{"formula": "YbAs (in 2 T field, below 1 K)", "source": "lab-measured", "Sommerfeld coefficient [mJ/(mol K²)]": 210}